Simulation summary

At the r²SCAN level, Y3Al4Sn2 (P-62m, hexagonal) shows a volume of the conventional unit cell of 202.1 Å³ and a number of formula units Z of 1.
At the HSEsol level, MgTe2O5 (Pbcn) shows a volume of the conventional unit cell of 452.8 Å³ and a number of formula units Z of 4.
At the HSE06 level, aluminum nitride (P6_3/mmc, hexagonal) shows a volume of the conventional unit cell of 33.43 Å³, a number of formula units Z of 2 and a volume per atom of 8.356 Å³.
At the PBEsol level, CoGaGe (Pnma, orthorhombic) shows a volume of the conventional unit cell (Z = 4) of 172.9 Å³.
At the r²SCAN level, Th3Mo2Os5 (P4/mmm) shows a volume of the conventional unit cell (Z = 1) of 191.1 Å³ and a volume per atom of 19.11 Å³.
At the PET-OMAD-S (machine-learned potential) level, hafnium titanate (I-4m2, tetragonal) shows a volume of the conventional unit cell of 150.7 Å³, a number of atoms in the cell of 12 and a volume per atom of 12.56 Å³.
At the PBE level, alpha-diplatinum silicide shows a volume of the conventional unit cell of 94.57 Å³, a number of formula units Z of 2 and a volume per atom of 15.76 Å³.
According to GFN1-xTB (tight binding), Al3AsP2 (Cmc21) has a volume of the conventional unit cell (Z = 4) of 513.9 Å³.